Simulation summary

Crystal & Space group & Method & Result \\
\hline
tetragonal NbPt$_{2}$Al$_{3}$ & P4/mmm & r2SCAN meta-GGA & unit cell volume (Z = 1) 90.76 Å³ \\
Heusler ScCu$_{2}$Al & - & MACE-MPA-0 (machine-learned potential) & unit cell volume 239.5 Å³; number of atoms in the cell 16; volume per atom 14.97 Å³ \\
Pd2BiAs & R-3m & r2SCAN meta-GGA & unit cell volume (hexagonal axes) 238.4 Å³; number of formula units Z 3; volume per atom 19.87 Å³ \\
trigonal ordered Hg$_{0.5}$Zn$_{0.5}$S & P3m1 & PET-OMat-S (machine-learned potential) & unit cell volume (20 atoms) 468.5 Å³; volume per atom 23.42 Å³ \\
tetragonal LiSr$_{2}$BiO & P4/mmm & HSE06 hybrid DFT & unit cell volume (5 atoms) 119.9 Å³ \\
orthorhombic CdHg$_{6}$SeTe$_{6}$ & Imm2 & HSE06 hybrid DFT & unit cell volume 963.3 Å³; number of atoms in the cell 28 \\
tetragonal Mg$_{2}$BeP$_{2}$ & P$\bar{4}$m2 & LAK & unit cell volume 91.30 Å³; number of atoms in the cell 5 \\
tetragonal Zr$_{4}$PtGa & I422 & vdW-DF-C09 & unit cell volume 237.0 Å³; number of formula units Z 2; volume per atom 19.75 Å³ \\
orthorhombic Cu$_{2}$HgGeTe$_{4}$ & Aem2 & DFT (PBEsol) & unit cell volume (Z = 4) 904.3 Å³ \\
tetragonal CoPt$_{5}$ & P4/mmm & DFT (PBEsol) & unit cell volume 85.98 Å³; number of atoms in the cell 6 \\
monoclinic Sr$_{5}$La$_{3}$Ga$_{2}$V$_{6}$O$_{24}$ & Cm & DFT (PBEsol) & unit cell volume 907.2 Å³; number of atoms in the cell 80; volume per atom 11.34 Å³ \\
GePb3C3Sn & P3m1 & rVV10 & unit cell volume 177.5 Å³; number of atoms in the cell 8; volume per atom 22.19 Å³ \\